First-principles data

| compound | symmetry | case | functional | hole mobility along the highest-mobility axis (full matrix elements) [cm² V⁻¹ s⁻¹] | hole mobility μh in the ab plane [cm² V⁻¹ s⁻¹] | c-axis hole mobility (tetragonal, trigonal or hexagonal crystal) [cm² V⁻¹ s⁻¹] | hole mobility weighted by the density-of-states effective mass to the power 3/2 [cm² V⁻¹ s⁻¹] | hole transport lifetime τtr [fs] | thermopower magnitude at a hole density of 10¹⁸ cm⁻³ from the same model [μV K⁻¹] |
|---|---|---|---|---|---|---|---|---|---|
| ordered Ga2SiAsTe0.5Se1.5 | #156 | carriers: holes | PBEsol, with HSE06's band energies | 290 | 290 | 0.0 | 60 | 31 | 320 |